{"formula": "strontium tin iodide (Sr4SnI4)", "sg": "C2/m", "xc": "r²SCAN", "unit-cell volume [Å³]": 789.8, "number of formula units Z": 2}